DFT results

* Ti4CBi2 (Pbam): r2SCAN C-site V_zz -1.51 ×10²¹ V/m², electric field gradient asymmetry η at the carbon nucleus 0.23, Bi-site V_zz -26.5 ×10²¹ V/m², electric field gradient asymmetry η at the bismuth nucleus 0.48, magnitude of e²qQ/h at the Bi site 270 MHz, highest NQR transition frequency for Bi 44.2 MHz
* Y4N2SeS2 (C2/m, No. 12): r2SCAN S-site V_zz 0.74 ×10²¹ V/m², electric field gradient asymmetry η at the sulfur nucleus 0.83, magnitude of e²qQ/h at the S site 1.25 MHz, highest NQR transition frequency for S 0.692 MHz
* BaGeS2 (Pmc2_1, No. 26): r2SCAN+rVV10 G 25.6 GPa, elastic modulus 64.4 GPa, ν 0.26, mass per unit volume 4.38 g/cc, B 44.6 GPa, A^U 0.47
* BaSeS2 (P-42_1m, No. 113): r2SCAN+rVV10 mean atomic volume 25 Å3/atom
* GdIrBr6 (C2): r2SCAN+rVV10 mean atomic volume 30 Å3/atom
* nantokite (copper monochloride), (100) slab, a half layer of Cu termination above Cl: r2SCAN surface energy 0.1 J/m2
* Na14Mg2O9 (P-3, No. 147): r2SCAN Mg-site V_zz -0.129 ×10²¹ V/m², electric field gradient asymmetry η at the magnesium nucleus 0.00, magnitude of e²qQ/h at the Mg site 0.622 MHz, highest NQR transition frequency for Mg 0.186 MHz
* TiW4SiB2 (I4/mcm, No. 140), (211) slab: r2SCAN work function 4.4 eV
* BaGeOF4 (Pbcm), at 600 K: r2SCAN median group velocity of heat-carrying phonons along the direction of highest thermal conductivity 2.1 km/s, median τ of heat-carrying phonons along the κ_max direction 1.1 ps
* In2Al6Sb5As3 (P3m1), -1.5% biaxial strain in the (0001) plane, other dimensions held: HSE06 computed energy gap 0.4 eV
* NbMoTe4 (P-3m1, No. 164), -1% biaxial strain in the (0001) plane: PBEsol+DMFT largest persistent d-electron local moment in the paramagnet 0.290 Bohr magnetons, largest equal-time local magnetic moment of any d shell 1.792 Bohr magnetons, quasiparticle mass enhancement 1.160
* Ag2MgSiO4 (I-4, No. 82), at 6 GPa: WC conduction-band effective mass 0.35 m₀
* CuTaCOF6 (P2_13, No. 198), element: O: the Bethe-Salpeter equation for an X-ray absorption spectrum (on r2SCAN's bands) BSE absorption cross-section at the first O K-edge peak 7.23 Mb
* NiCuZn2 (P4/mmm, No. 123): r2SCAN phonon energy at 50% accumulation of the 77 K electrical resistivity 14 meV
* Gd2Cr2C3 (C2/m): r2SCAN largest sphere-integrated spin magnetisation 6.97 Bohr magnetons
* VSnS3Se (Ima2, No. 46), +2% biaxial strain in the (001) plane, other dimensions held: PBEsol+DMFT largest persistent d-electron local moment in the paramagnet 0.811 Bohr magnetons, largest equal-time local magnetic moment of any d shell 1.910 Bohr magnetons, quasiparticle mass enhancement 1.682
* EuSbO2I (Cmcm, No. 63): r2SCAN Eu-site V_zz 5.95 ×10²¹ V/m², electric field gradient asymmetry η at the europium nucleus 0.45, magnitude of e²qQ/h at the Eu site 130 MHz, highest NQR transition frequency for Eu 37.6 MHz, Sb-site V_zz -25.4 ×10²¹ V/m², electric field gradient asymmetry η at the antimony nucleus 0.19
* CaSn2O3 (Pnma, No. 62): r2SCAN+rVV10 computed energy gap 1.7 eV
* SrMg3Ga2 (Immm, No. 71): r2SCAN PDOS(E_F) of strontium 4d orbitals per eV per atom of Sr 0.38, PDOS(E_F) of gallium 4s orbitals per eV per atom of Ga 0.019, PDOS(E_F) of gallium 4p orbitals per eV per atom of Ga 0.61
* GaTi5S8 (C2/m, No. 12): HSE06 computed energy gap 0.5 eV
* C16H14CuIN2S3 (P-1, No. 2): r2SCAN+rVV10 Cu-site V_zz -7.93 ×10²¹ V/m², electric field gradient asymmetry η at the copper nucleus 0.74, magnitude of e²qQ/h at the Cu site 42.2 MHz, highest NQR transition frequency for Cu 22.9 MHz, I-site V_zz 26.6 ×10²¹ V/m², electric field gradient asymmetry η at the iodine nucleus 0.47
* Hf4C3Sb (P63/mmc), (0001) surface: r2SCAN surface energy 1.4 J/m2
* Sr2SnF8 (C2/m, No. 12), n-type carriers: r2SCAN + SOC maximum power factor divided by relaxation time at room temperature 3.6 ×10¹⁰ W/(m K² s), maximum power factor divided by relaxation time at 600 K 9.6 ×10¹⁰ W/(m K² s), maximum power factor divided by relaxation time at 900 K 16 ×10¹⁰ W/(m K² s)
* LaCoRhAs2 (P4/nmm): r2SCAN PDOS(E_F) of lanthanum 5d orbitals per eV per atom of La 0.47, PDOS(E_F) of lanthanum 4f orbitals per eV per atom of La 0.093, PDOS(E_F) of cobalt 3d orbitals per eV per atom of Co 0.81, PDOS(E_F) of rhodium 4d orbitals per eV per atom of Rh 0.40, PDOS(E_F) of arsenic 4s orbitals per eV per atom of As 0.038, PDOS(E_F) of arsenic 4p orbitals per eV per atom of As 0.27